First-principles data

Formula & Symmetry & Theory & Remark & Result \\
\hline
YTi₂S₄I & P4/mmm & MACE-MPA-0 (machine-learned potential) & doubtful: it relaxed to a cell whose proportions differ from the given one's by over 8% & cell volume 217.9 Å³; number of formula units Z 1 \\
TiW2NbO8 & Cmmm & PBEsol & - & unit cell volume (24 atoms) 264.9 Å³ \\
LuAg₄ & I4/m & PBE & - & conventional cell volume (Z = 2) 192.1 Å³; volume per atom 19.21 Å³ \\
chernovite (yttrium arsenate) & - & PBE+D3 & - & cell volume (24 atoms) 317.3 Å³ \\
Fe₅Pt₂Ni₄Ag & Pmm2 & PBEsol & - & conventional cell volume (12 atoms) 145.5 Å³ \\
Sr₂Ni₂O₅ & Amm2 & r2SCAN+U & - & conventional cell volume 236.5 Å³; number of formula units Z 2; volume per atom 13.14 Å³ \\
TcN & P63/mmc & CHGNet 0.3.0 (machine-learned potential) & - & cell volume V (Z = 2) 39.25 Å³ \\
WMo₂ & Cmcm & r2SCAN & - & unit-cell volume 188.8 Å³; number of formula units Z 4; volume per atom 15.73 Å³ \\